Computed values

formula, symmetry, theory, density [g/cm³], lattice constant a [Å], lattice constant b [Å], lattice constant c [Å], β of the conventional cell [°], observed
MoCl4, C2/m, r2SCAN+rVV10, 3.478, 11.61, 6.461, 8.087, 131.6, MoCl4 (phase not stated): density = 3.2 g/cm³